* triclinic C14H14ClNO2S in No. 2: r2SCAN+rVV10 hole mass 20° off [10−1] 6.0 mₑ, hole mass 14° off [1−11] 10 mₑ
* trigonal Al2O8RaSi2 in No. 147: DFT (r2SCAN) basal-plane hole effective mass 18 mₑ, hole effective mass along the c axis 2.5 mₑ
* tetragonal Ca8Mn5O24Ti3 in No. 123: r2SCAN+U basal-plane hole effective mass 1.1 mₑ, hole effective mass along the c axis 12 mₑ
* Ba3Nb2VO9 in P-3m1: r2SCAN+U basal-plane hole effective mass 1.5 mₑ, hole effective mass along the c axis 25 mₑ